Task: estimate the r²SCAN+rVV10 result for triclinic C9H13Cl2N3O4PtS (space group #2).
Answer: cohesive energy with spin-orbit coupling 4.39 eV/atom

Q: What does r2SCAN meta-GGA give for monoclinic K4W2O6S2·3H2O (space group #15)?
A: The cohesive energy with spin-orbit coupling is 4.46 eV/atom.

Q: What does r2SCAN meta-GGA give for hexagonal OsK2O3 (space group #176)?
A: The cohesive energy with spin-orbit coupling is 4.43 eV/atom.

Q: What does r2SCAN meta-GGA give for orthorhombic TaK2F7 (space group #62)?
A: The cohesive energy with spin-orbit coupling is 5.00 eV/atom.